First-principles data

DFT (r2SCAN) predicts that Nb5VSn2 (P-4m2) has a net magnetic moment μ of 0.00 μ_B/atom. CAM-B3LYP gives rhombohedral Ni2 O6 Sc1 Ta1 (R3) a net magnetic moment μ of 0.00 μ_B/atom. hybrid DFT (HSE06) gives BeB2C2 (Pmmn) a net magnetic moment μ of 0.00 μ_B/atom. DFT (r2SCAN) predicts that cubic Cs2 O6 Pu1 Y1 (Fm-3m) has a net magnetic moment μ of 0.00 μ_B/atom. DFT (r2SCAN) gives cubic Co6 Si1 Y12 (Im-3) a net magnetic moment μ of 0.03 μ_B/atom. vdW-DF-cx predicts that tetragonal Fe4 Ni1 Pd3 (I4/mmm) has a net magnetic moment μ of 1.63 μ_B/atom. DFT (r2SCAN) predicts that monoclinic Fe3 P4 Pd1 (Pm) has a net magnetic moment μ of 0.06 μ_B/atom. DFT (r2SCAN) gives monoclinic Ag1 Cu1 O4 Y2 (C2/m) a net magnetic moment μ of 0.00 μ_B/atom. r2SCAN+U gives monoclinic Ce4 Fe1 O10 (P2/c) a net magnetic moment μ of 0.00 μ_B/atom. DFT (r2SCAN) predicts that cubic Ag4 Fe1 Hf1 (F-43m) has a net magnetic moment μ of 0.32 μ_B/atom. DFT (r2SCAN) predicts that tetragonal Cu1 Mn3 Po4 (P-42m) (remark: the magnetic order is undecided) has a net magnetic moment μ of 0.50 μ_B/atom. DFT (r2SCAN) predicts that Cs2PbSi (I-42d) has a net magnetic moment μ of 0.00 μ_B/atom.